1. Mn2RuSi [Pmm2]: r2SCAN mean Mn Bader volume 10.8 Å³, mean Ru Bader volume 16.5 Å³, mean Si Bader volume 13.0 Å³
2. La2RuZn6 [C2/m, no. 12]: r2SCAN (remark: metallic, and in good metals electrons carry most of the heat) K/μ 2.87, longitudinal wave velocity 3.60 km s⁻¹, shear sound velocity 1.76 km s⁻¹, average speed of sound 1.97 km s⁻¹, Debye temperature T_D 219 K, κ_min 0.55 W/(m·K)
3. CaAuZnGa2 [Imm2, no. 44], neutral gold on the gallium site (4-fold site), 25-atom cell, μ_i = μ_i(pure element): MS-B86bl (remark: doubtful: it includes the strain energy of another functional's geometry) defect formation energy -0.01 eV
4. Rb8AuIn11 [R-3c, no. 167], temperature: 300: Boltzmann equation in r2SCAN orientationally averaged κ_lat at 300 K from r2SCAN 0.19 W/(m·K), lattice thermal conductivity along the least conductive direction at 300 K (BTE, r2SCAN) 0.18 W/(m·K), κ_ph anisotropy ratio (max/min, 300 K, r2SCAN-BTE) 1.10, average phonon broadening relative to mode frequency at 300 K from the BTE with the r2SCAN functional 7.89 %, coherence fraction κ_C/(κ_P + κ_C) at 300 K from r2SCAN BTE calculations 45.84 %
5. Cs2Zn(N3)4(100) [Pca21, no. 29], Cs termination above 3 N: r2SCAN half the trace of the surface stress tensor (tensile positive) 0.1 N/m
6. ZrTe2(0001) (P-3m1) on HfW2(111) (Fd-3m): r2SCAN+rVV10 work of separation 2.03 J/m², shortest distance across the interface 2.63 Å, contact potential difference V_CPD 1.32 eV
7. SrMnO(BO3) [Pnma, no. 62]: r2SCAN+U mean Sr Bader volume 16.9 Å³, mean Mn Bader volume 8.2 Å³, mean B Bader volume 1.6 Å³, mean O Bader volume 14.0 Å³
8. Ba2AlSe4 [P21/m, no. 11]: r2SCAN+rVV10 electric field gradient V_zz at Al 2.08 ×10²¹ V/m², asymmetry parameter η of the Al EFG tensor 0.42, Al quadrupolar coupling constant C_Q (absolute value) 7.38 MHz, max. NQR freq. (Al) 2.15 MHz
9. C7H11NNiO8 [P-1, no. 2]: r2SCAN+U+rVV10 m*_DOS (electrons) 3.3 m_0, N_C (300 K) 1.5e+20 cm⁻³, CB1–CB2 separation within the CBM spin channel 0.01 eV, energy separation to the opposite-spin conduction band minimum 0.03 eV, valence-band hole effective mass 35 m_0, hole density-of-states effective mass 8.8 m_0
10. NaSr2Ge3O8(OH) [P-1]: TASK calculated TASK band gap indirectness (E_dir − E_g) 0.00 eV
11. alluaudite-like Na3In2(PO4)3: r2SCAN ε_∞ 2.75, ε_0 − ε_∞ 6.99, refractive index 1.66, optical anisotropy Δn 0.023, below-bandgap Fresnel reflectance 0.061, electronic contribution to the polarizability 21.1 Å³ per formula unit
12. AgBi2CuO2Se2 [P-4m2, no. 115], p-type transport: HSE06 with spin–orbit coupling maximum PF/τ at 300 K 26 ×10¹⁰ W/(m K² s), maximum PF/τ at 600 K 55 ×10¹⁰ W/(m K² s), maximum PF/τ at 900 K 72 ×10¹⁰ W/(m K² s)
13. ThN(100) (Fm-3m) on BAsO4(100) (I-4): r2SCAN+rVV10 (remark: this method failed a lab check: work of separation) work of separation 3.02 J/m²
14. Ti2Rh2SbAs [Pm, no. 6], vacant titanium site, Wyckoff site 1b, x = 0.63, y = 0.5, z = 0.88: r2SCAN with HSE06 band edges (remark: further charges may be stable) (-1/-2) CTL above the VBM 0.48 eV, (-1/-2) CTL below the CBM 1.01 eV, (-2/-3) CTL above the VBM 0.55 eV, (-2/-3) CTL below the CBM 0.95 eV, (-3/-4) CTL above the VBM 0.62 eV, (-3/-4) CTL below the CBM 0.88 eV
15. Y2Co4Ge3P [P4mm]: r2SCAN average Y Bader charge 1.73 e, average Co Bader charge -0.24 e, average Ge Bader charge -0.52 e, average P Bader charge -0.93 e
16. Sr3Fe2WO9 [C2/m, no. 12]: r2SCAN+U electron effective mass along the c axis 0.71 m_0
17. C(0001) (P63/mmc) on K2O(111) (Fm-3m): r2SCAN+rVV10 shortest distance across the interface 3.06 Å, interface dipole 2.35 eV
18. Fm-3m ErAs(100) on R-3m RbLaSe2(10-14): r2SCAN+rVV10 shortest distance across the interface 3.00 Å, interface dipole 0.75 eV
19. SrPuO4 [C2/m, no. 12]: r2SCAN calculated minimum direct band gap 0.53 eV, calculated E_g^SOC 0.33 eV
20. ZrCd3 [Pm-3m, no. 221]: r2SCAN logarithmic volume derivative of the magnetic moment 2.84
21. SrMnRhO6 [P312, no. 149], temperature: 300 K: r2SCAN third-order force as a percentage of the second-order force for classical thermal displacements 16, four-phonon scattering as a percentage of all scattering of heat-carrying phonons 6, percentage contribution of tunneling to thermal conductivity 3
22. Ti3Pd4Si4 [Immm, no. 71]: r2SCAN+SOC (remark: doubtful: the average over energy may be far from the value at the Fermi level itself, and can even change the other way) electronic density of states near the Fermi level (within about 0.4 eV) 0.524 states/eV per atom
23. Sc5PdAl4 [P4/mmm, no. 123], using the Sc5PdGa4 cell parameters: r2SCAN K_0 96 GPa
24. Ca6GaN5 [P63/mcm, no. 193]: r2SCAN K_0 79 GPa
25. Rb2Cd(SeO3)2 [R-3m, no. 166], cadmium on the rubidium site, under the most favorable growth conditions for the defect: r2SCAN with HSE06 band edges midgap formation energy 2.10 eV
26. Mg2CuAu [Fm-3m, no. 225]: r2SCAN Cu 3d partial density of states at the Fermi level per eV per Cu atom 0.054, Au 5d partial density of states at the Fermi level per eV per Au atom 0.042
27. WMoO4 [Cmmm, no. 65]: r2SCAN+U absolute value of the spin moment μ_S at the W site (SOC included) 0.54 μB, absolute value of the spin moment μ_S at the Mo site (SOC included) 1.74 μB, net spin magnetic moment including spin–orbit interaction 3.98 μB per formula unit
28. Ba5Pt2O9 [P321, no. 150], vacant platinum site, Wyckoff 2d, x = 1/3, y = 2/3, z = 0.9, chemical potentials most favourable to this defect: r2SCAN with HSE06 band edges midgap formation energy 0.95 eV
29. Sc5TiRu8In2 [P2/m]: PBEsol average volume per atom 15.7 Å³ per atom
30. Y2IrGa2 [C2/m, no. 12]: r2SCAN N(E_F) including spin-orbit coupling 0.49 per eV per atom
31. Na3Tl3MnCl8 [R-3m, no. 166]: r2SCAN+U+rVV10 electric field gradient V_zz at Na 0.33 ×10²¹ V/m², asymmetry parameter η of the Na EFG tensor 0.13, Na quadrupolar coupling constant C_Q (absolute value) 0.838 MHz, max. NQR freq. (Na) 0.420 MHz, electric field gradient V_zz at Tl -9.32 ×10²¹ V/m², asymmetry parameter η of the Tl EFG tensor 0.35
32. CoGa2IO8 [Cmmm, no. 65]: r2SCAN hole effective mass along [100] 1.8 m_0, m_h* along b 5.0 m_0